DFT results

With r2SCAN+rVV10 with HSE06 band edges, we obtain for Ba$_\text{Rb}$ in Rb$_{3}$Ac$_{2}$BiS$_{6}$ (space group C2/m) (site 4g at 0 0.33 0, in the growth that favours it most) (remark: further charges may be stable) a formation energy with the Fermi level at midgap of 0.43 eV.

Calculations on ZnBeS$_{2}$ (space group Cm) with r2SCAN shifted to the HSE06 gap yield a static refractive index n(0) of 2.25, an ε$_{∞}$ of 5.08, an index of refraction at 589 nm of 2.32, a long-wavelength birefringence of 0.037, an optical birefringence at 589 nm of 0.042 and a reciprocal dispersive power of 27.

With r2SCAN+rVV10, we obtain for Eu4Te3 (space group R-3m) a crystallographic density D$_{x}$ of 6.42 g/cm^3, an energy above the lowest-energy combination of other phases of 63 meV/atom, a cohesive energy per atom of 4.07 eV per atom and a density of states at the Fermi energy of 0.46 per eV per atom.

Calculations on Ni$_{3}$Ge$_{2}$ (space group Pnma) with r2SCAN, harmonic yield a r²SCAN maximum phonon frequency ω$_{max}$ of 344 1/cm, a minimum r2SCAN phonon frequency at cell-doubling zone-boundary points (negative if imaginary) of 48 1/cm, a r2SCAN ratio of the top to the bottom of the first phonon gap (1 if gapless) of 1, an RMS displacement of Ge along one axis at 0 K (r2SCAN) of 0.0407 Å, a Ge phonon band center from r2SCAN of 169 1/cm and an average force constant of the Ge atoms from the r2SCAN meta-GGA of 141 N/m.

With r2SCAN+rVV10, we obtain for SnSe$_{2}$ monolayer on an Al(111) electrode (remark: the sheet didn't stay whole) an unrelaxed W$_{sep}$ of 4.010 J/m², an interlayer spacing at the contact of 2.001 Å, a contact work function of 4.134 eV and a change in E$_{vac}$ after adding the 2D layer of 1.490 eV.

Calculations on ordered Zr$_{0.5}$Ti$_{0.5}$Se$_{1.5}$Te$_{0.5}$ (space group P3m1) with LDA yield a density of states N(E) averaged over approximately E$_{F}$ ± 0.2 eV of 0.257 states/eV per atom.

Calculations on wolframite-type scandium tantalate (-1% uniaxial strain along [010]) with r2SCAN+SOC yield a strain energy per atom of 0.644 meV/atom and a stress along the uniaxial loading direction (positive for tension) of -1.773 GPa.

Calculations on ordered K$_{0.5}$Na$_{0.5}$TlO (space group Cm) with PBEsol (remark: without LO-TO splitting) yield an ω$_{max}$(Γ) of 349 1/cm.

Calculations on InGaBP3 (space group Imm2) with PBEsol yield a compression modulus of 95 GPa.

With r2SCAN, we obtain for Sr$_{3}$MgPd$_{8}$ (space group R3m) an average QTAIM charge of Sr of 1.33 e, an average QTAIM charge of Mg of 1.49 e and an average QTAIM charge of Pd of -0.68 e.

Calculations on RbGeF$_{5}$ (space group P4/mmm) with r2SCAN yield an effective hole mass parallel to the ab plane of 3.4 m_e.

Calculations on YAg$_{3}$Te$_{3}$ (space group R$\bar{3}$) with r2SCAN + spin-orbit coupling yield an undoped conductivity σ along lattice vector a divided by scattering time τ at 600 K of 4.9e-05 ×10¹⁸ per Ω m s, an undoped conductivity σ along lattice vector a divided by scattering time τ at 900 K of 0.0045 ×10¹⁸ per Ω m s, an undoped conductivity σ along lattice vector c divided by scattering time τ at 600 K of 5.3e-05 ×10¹⁸ per Ω m s and an undoped conductivity σ along lattice vector c divided by scattering time τ at 900 K of 0.0056 ×10¹⁸ per Ω m s.

Calculations on PbVO$_{3}$ (space group P4mm) with r2SCANh yield a total magnetic moment per atom of 0.00 Bohr magnetons per atom.

With r2SCAN, we obtain for BaCu$_{8}$P$_{4}$ (space group I4/m) a density of states at the Fermi level of 0.29 per eV per atom.

Calculations on a film of WSi$_{2}$(101) on CuGaS$_{2}$(110) with r2SCAN+rVV10 yield a shortest nearest-neighbour distance across the interface of 2.14 Å and an interface dipole barrier of 0.55 eV.

Calculations on a nearest-neighbor Ga$_\text{Si}$–F$_\text{i}$ pair in 4H-silicon carbide with r2SCAN yield an E(0/−2) - E$_{VBM}$ of 0.93 eV.